With r²SCAN+rVV10, we obtain for triclinic lithium gallium molybdenum oxide LiGaMo₂O₈ (space group P1̄) a volume of the conventional unit cell (24 atoms) of 304.1 Å³ and a volume per atom of 12.67 Å³.

With r²SCAN+rVV10, we obtain for orthorhombic lithium cerium europium selenide LiCeEuSe₃ (space group Cmcm) a volume of the conventional unit cell of 619.2 Å³ and a number of formula units Z of 4.

Calculations on orthorhombic V-Pt compound V₅Pt (space group Cmmm) with DFT (LDA) yield a cell volume V of 154.6 Å³ and a number of formula units Z of 2.

Calculations on orthorhombic CsB₂C₄N (space group Amm2) with r²SCAN+rVV10 yield a volume of the unit cell of 931.8 Å³ and a number of formula units Z of 8.

Calculations on L21 TiCu₂Al with SevenNet-l3i5 (machine-learned potential) yield a unit-cell volume (Z = 4) of 218.4 Å³.

With PET-OMat-S (machine-learned potential), we obtain for rhombohedral Hg₅Se₄Te (space group R3m) a unit cell volume (hexagonal axes) of 961.2 Å³, a number of atoms in the cell of 30 and a volume per atom of 32.04 Å³.

Calculations on monoclinic bismuth scandium nitride BiScN₂ (space group C2/m) with PET-OMat-S (machine-learned potential) yield a volume of the unit cell (16 atoms) of 229.5 Å³ and a volume per atom of 14.34 Å³.

Calculations on monoclinic hafnium manganese gallium carbide Hf₂Mn₄Ga₃C₃ (space group C2/c) with DFT (r2SCAN) yield a cell volume of 601.4 Å³ and a number of formula units Z of 4.

With AM05, we obtain for tetragonal strontium ruthenium tin oxide Sr₂RuSnO₆ (space group P4/mmm) (remark: doubtful) a unit cell volume of 128.7 Å³, a number of atoms in the cell of 10 and a volume per atom of 12.87 Å³.

With DFT (r2SCAN), we obtain for hexagonal cesium europium oxide CsEuO₂ (space group P6₃/mmc) a cell volume V of 154.7 Å³, a number of atoms in the cell of 8 and a volume per atom of 19.34 Å³.

With DFT (r2SCAN), we obtain for marcasite FeS2 (space group Pnnm) a volume of the conventional unit cell (6 atoms) of 80.83 Å³.

With DFT (PBEsol), we obtain for cubic barium zirconium tantalum oxide Ba₂ZrTaO₆ (space group Fm3̄m) a cell volume V of 561.6 Å³, a number of formula units Z of 4 and a volume per atom of 14.04 Å³.

With DFT (PBE), we obtain for hexagonal Sc₄GeAlC₂ (space group P6̄m2) a volume of the conventional unit cell of 137.6 Å³ and a number of formula units Z of 1.

Calculations on monoclinic indium tantalum selenide InTaSe₄ (space group P2/c) with hybrid DFT (HSE06) yield a unit cell volume (Z = 2) of 298.6 Å³ and a volume per atom of 24.89 Å³.

With DFT (PBEsol), we obtain for CaCuAs (space group P-62m) a unit cell volume (9 atoms) of 164.4 Å³.

Calculations on rhombohedral Bi (space group R-3m) with vdW-DF-C09 yield a volume of the unit cell (hexagonal axes) of 209.0 Å³, a number of atoms in the cell of 6 and a volume per atom of 34.84 Å³.

With MACE-MPA-0 (machine-learned potential), we obtain for tetragonal LaOCl a unit cell volume (Z = 2) of 117.4 Å³.

Calculations on orthorhombic lead cadmium tin selenide Pb₃CdSn₂Se₆ (space group Amm2) with DFT (r2SCAN) yield a volume of the conventional unit cell of 670.5 Å³, a number of formula units Z of 2 and a volume per atom of 27.94 Å³.

With PET-OMat-S (machine-learned potential), we obtain for K2PbO3 (space group Cmc21) a unit-cell volume (24 atoms) of 467.5 Å³ and a volume per atom of 19.48 Å³.

With MACE-MPA-0 (machine-learned potential), we obtain for monoclinic Ba₂Sr₂AsSbCl₂ (space group P2/m) a volume of the conventional unit cell (8 atoms) of 297.3 Å³.

Calculations on HfZrPt2Sn2 (space group Pm) with DFT (r2SCAN) yield a cell volume V of 514.8 Å³ and a number of formula units Z of 4.

Calculations on Au2TiCO (space group Amm2) with DFT (PBEsol) yield a volume of the conventional unit cell of 299.8 Å³, a number of formula units Z of 4 and a volume per atom of 14.99 Å³.

With hybrid DFT (HSE06), we obtain for monoclinic MoGeO₂ (space group C2/m) a conventional cell volume of 92.79 Å³ and a number of atoms in the cell of 8.

Calculations on β-Sn₃N₄ (space group P6₃/m) with DFT (r2SCAN) yield a unit cell volume of 233.6 Å³ and a number of formula units Z of 2.